| compound | symmetry | case | theory | remark | result |
|---|---|---|---|---|---|
| cubic ZnRbF3 | - | under biaxial strain of +1.5% in the (111) plane | GGA-PBE | - | me* 0.42 m_0 |
| tetragonal NiLaNH | #131 | - | r²SCAN | - | volume per atom 12.6 Å³/atom |
| trigonal SnCuNi | #156 | - | PET-OMat-S (machine-learned potential) | - | volume per atom 16.0 Å³/atom |
| hexagonal TaHS2 | #194 | - | rev-vdW-DF2 | - | density 6.73 g cm⁻³; energy relative to competing phases -86 meV atom⁻¹ |
| KICl2 | Pbca | - | r²SCAN+rVV10 | - | density 3.11 g cm⁻³; cohesive energy Ec 2.53 eV per atom |
| monoclinic Sr3O4 | #8 | - | DD-r²SCANH with spin-orbit coupling | - | theoretical Eg 6.43 eV |
| rhombohedral Al2GaScS6 | #146 | - | HSE06 | - | theoretical min. direct gap 2.652 eV |
| triclinic LuNd4Li5Se2S8 | #1 | - | r²SCAN | 4f moments left out | total magnetic moment per atom 0.00 μB per atom |